Simulation summary

compound & space group & functional & remark & result \\
\hline
alpha-MnO$_2$ & - & optPBE-vdW & not the ground state & magnetic moment 3.0 μB/formula unit \\
Mn4N3 & Pm-3m & r²SCAN & - & total magnetic moment 0.1 μB/formula unit \\
GaPr$_3$Te$_2$ & C2/m & r2SCAN+rVV10 & 4f moments left out & total spin moment per formula unit 0.00 μB \\
WMn$_{2}$B$_{2}$C & Cmmm & r²SCAN & - & magnetic moment 0.00 μB/formula unit \\
NaH2P3O6F6 & Cc & r2SCAN+rVV10 & - & magnetic moment per formula unit 0.00 μB \\
CaO$_6$Sc$_2$Th & Pmn2$_1$ & r²SCAN & - & magnetic moment per formula unit 0.00 μB \\
As$_2$CrCsTe$_7$ & C2 & PBE & doubtful: the run may have ended in a false, metastable or unconverged electronic or spin state & net moment 0.03 μB/formula unit \\
CaMnRuO6 & P312 & r2SCAN+U & - & net moment per formula unit 1.00 μB \\
Ba$_2$NiO$_6$Re & Fm$\bar{3}$m & r²SCAN & - & total spin moment 3.0 μB per formula unit \\
Ba2Cu2Se3 & Pbam & r²SCAN & - & total magnetic moment 0.00 μB/formula unit \\
ThMgNi2Bi2 & P-4m2 & r2SCAN+rVV10 & - & magnetic moment 0.00 μB per formula unit \\
CuGa2Ge4O12 & C2 & r2SCAN+U+rVV10 & the magnetic order is undecided & magnetic moment per formula unit 1.00 μB \\
Ge$_2$Si & Cmcm & r²SCAN & - & total magnetic moment 0.00 μB per formula unit \\
Br$_6$K$_2$MnV & P2$_1$/c & r2SCAN+U+rVV10 & - & total magnetic moment 8.0 μB/formula unit \\
Al$_3$GaMn & Imma & optPBE-vdW & other calculations of this phase find no net moment & magnetic moment 0.52 μB/formula unit \\
Ga$_3$Ta$_5$ & I4/mcm & r²SCAN & - & total magnetic moment per formula unit 0.00 μB \\
CaNi$_2$Sb$_2$Zr & I$\bar{4}$2d & PBE & - & net moment per formula unit 0.00 μB \\
GaTi$_3$ & I4/mmm & r²SCAN & - & net moment m per formula unit 0.00 μ_B \\
spinel AlO$_4$V$_2$ & Fd$\bar{3}$m & r²SCAN & - & total magnetic moment per formula unit 0.00 μB \\
Pd4Au3Sn & I4/mmm & r²SCAN & - & magnetic moment per formula unit 0.00 μB \\
BCoNi & Fmmm & r²SCAN & - & magnetic moment per formula unit 0.00 μB \\
AsCoSc$_4$ & Pnma & r²SCAN & - & net magnetic moment 1.16 μB/formula unit \\
FeSi-type CoSi & - & revTPSS & - & total spin moment 0.00 μB/formula unit \\
antiperovskite NTi$_3$Tl & - & PBE & - & net magnetic moment 0.00 μB/formula unit \\
HgSe$_2$Zn & I$\bar{4}$2d & r2SCAN+rVV10 & - & magnetic moment per formula unit 0.00 μB \\
Ni$_{11}$O$_{25}$Sr$_4$ & P$\bar{1}$ & r2SCAN+rVV10 & the magnetic order is undecided & total magnetic moment 0.00 μB per formula unit \\
CuKN$_2$V & P$\bar{4}$m2 & r²SCAN & another spin order may be lower & magnetic moment per formula unit 1.00 μB \\
LiN$_2$P & I$\bar{4}$2d & r2SCAN+rVV10 & - & total spin moment per formula unit 0.00 μB \\
CaFe$_4$Ge$_4$La & P4/mmm & optB86b-vdW+SOC & another spin order may be lower & magnetic moment 1.77 μB per formula unit \\
Co$_2$F$_7$ & P1 & r2SCANh & - & total magnetic moment per formula unit 0.00 μB \\
Mo$_3$RbTe$_3$ & P6$_3$/m & r²SCAN & - & magnetic moment 0.00 μB per formula unit \\
Ge$_3$MnO$_8$ & Cmmm & r²SCAN & - & net moment per formula unit 0.00 μB \\